First-principles data

According to r2SCAN+SOC, CrB-type NbB (Cmcm) has a unit-cell volume of 91.34 Å³ and a number of atoms in the cell of 8.
At the r2SCAN level, NaSbSeS (P2/m, monoclinic) shows a unit-cell volume of 194.1 Å³, a number of atoms in the cell of 8 and a volume per atom of 24.26 Å³.
At the LDA level, Sn2CGe (R3m, rhombohedral) shows a unit-cell volume (hexagonal axes) of 250.1 Å³, a number of atoms in the cell of 12 and a volume per atom of 20.84 Å³.
At the PBE level, the Ta-Pt-Cu compound TaPt2Cu (I4/mmm, tetragonal) shows a unit-cell volume (8 atoms) of 120.8 Å³.
According to PBEsol+D3(BJ), CsCl-type LuZn has a unit-cell volume (Z = 1) of 38.62 Å³.
According to r2SCAN, Sr2CaNP (Imma) has a unit-cell volume (Z = 4) of 481.9 Å³ and a volume per atom of 24.09 Å³.
According to r2SCAN+rVV10, Fe3TaSe5 (C2/m) has a unit-cell volume (Z = 4) of 679.3 Å³.
According to r2SCAN+U, BeVF5 (C2/c) has a unit-cell volume (Z = 4) of 336.3 Å³.
At the r2SCAN level, the La-Ni-Ga compound La3Ni4Ga4 (I-43m, cubic) shows a unit-cell volume (22 atoms) of 416.7 Å³.
At the r2SCAN level, the barium tantalum nitride BaTaN2 (R-3m, rhombohedral) shows a unit-cell volume (hexagonal axes, 12 atoms) of 173.3 Å³.
At the r2SCAN level, the potassium scandium oxide KScO2 (Pna21, orthorhombic) shows a unit-cell volume (16 atoms) of 289.8 Å³ and a volume per atom of 18.11 Å³.
At the PBEsol level, the scandium gallium aluminum nitride Sc2Ga2Al3N7 (Cm, monoclinic) shows a unit-cell volume (Z = 2) of 267.2 Å³ and a volume per atom of 9.544 Å³.
According to r2SCAN, the Pd-Cd compound Pd2Cd3 (P-3m1, trigonal) has a unit-cell volume of 98.19 Å³, a number of formula units Z of 1 and a volume per atom of 19.64 Å³.
At the r2SCAN level, the Pd-Pt-Zn compound Pd6PtZn2 (P42/mnm, tetragonal) shows a unit-cell volume of 263.2 Å³, a number of formula units Z of 2 and a volume per atom of 14.62 Å³.
At the LDA level, LiAlPI (R3m) shows a unit-cell volume (hexagonal axes, 12 atoms) of 295.8 Å³.
According to r2SCAN+rVV10, the potassium lithium protactinium sulfide K2LiPaS4 (P2/m, monoclinic) has a unit-cell volume (8 atoms) of 197.7 Å³.